DFT results

When Tl2HgSnBr4 (C2/m) is calculated with r2SCAN+rVV10, the cell volume is 514.4 Å³ and the number of atoms in the cell is 16. When Sc2GaAl2N5 (R-3m) is calculated with PET-MAD-S 1.6 (machine-learned potential), the cell volume (hexagonal axes) is 289.6 Å³ and the number of formula units Z is 3. When VOTe (Cmmm) is calculated with PBEsol, the volume of the unit cell (12 atoms) is 192.6 Å³. We ran PBE on alpha-disodium disulfide and found that its unit cell volume (12 atoms) is 274.3 Å³ and its volume per atom is 22.86 Å³.